Computed values

r2SCAN + SOC predicts that holes in Ba2TiSe4 (P21/m) has a Seebeck coefficient (1e+18 cm⁻³ doping, 300 K) of 629 μV K⁻¹, a Seebeck coefficient (1e+19 cm⁻³ doping, 300 K) of 431 μV K⁻¹, a Seebeck coefficient (1e+20 cm⁻³ doping, 300 K) of 238 μV K⁻¹ and a Seebeck coefficient (1e+21 cm⁻³ doping, 300 K) of 67 μV K⁻¹.

r2SCAN + SOC gives electrons in LuY7O12 (I212121) a Seebeck coefficient (1e+18 cm⁻³ doping, 300 K) of -414 μV K⁻¹, a Seebeck coefficient (1e+19 cm⁻³ doping, 300 K) of -223 μV K⁻¹, a Seebeck coefficient (1e+20 cm⁻³ doping, 300 K) of -74 μV K⁻¹ and a Seebeck coefficient (1e+21 cm⁻³ doping, 300 K) of -11 μV K⁻¹.